First-principles data

Y2IrAuGa4 (Amm2) by r2SCAN meta-GGA → cell volume V 297.0 Å³, number of atoms in the cell 16, volume per atom 18.56 Å³